tetragonal PtBaGe3 (space group I4mm) | r2SCAN | ΔSC 0.041 meV | London penetration depth λL 50 nm | superconducting coherence length 2900 nm | electronic specific heat coefficient γ including electron-phonon enhancement 4.9 mJ/(K² mol of formula units) | total density of states at EF (spin up + spin down) 0.30 per eV per atom | plasma frequency ωp 4.7 eV